Simulation summary

Rb2U2ZrS6 (C2/m, #12) by r2SCAN+rVV10 -> distance to the convex hull 23 meV/atom, cohesive energy 5.26 eV per atom, density of states at the Fermi energy 0.13 per eV per atom, bare electronic specific heat coefficient γ 3.2 mJ/(mol K²), density 4.88 g/cm³, spin-orbit-corrected formation energy per atom -1.784 eV per atom
Ta4W3Al (Pmmm, #47) by DFT-r2SCAN -> distance to the convex hull 44 meV/atom, cohesive energy 7.56 eV per atom, density of states at the Fermi energy 0.49 per eV per atom, bare electronic specific heat coefficient γ 9.36 mJ/(mol K²), density 16.09 g/cm³, spin-orbit-corrected formation energy per atom -0.145 eV per atom
Ni4Cu3In (Pmma, #51) by DFT-r2SCAN -> distance to the convex hull 83 meV/atom, cohesive energy 4.06 eV per atom, density of states at the Fermi energy 0.59 per eV per atom, bare electronic specific heat coefficient γ 11.20 mJ/(mol K²), density 9.40 g/cm³
Ba5Ge2Si (I4/mcm, #140) by DFT-r2SCAN -> distance to the convex hull 50 meV/atom, cohesive energy 3.39 eV per atom, density of states at the Fermi energy 0.35 per eV per atom, bare electronic specific heat coefficient γ 6.56 mJ/(mol K²), density 4.70 g/cm³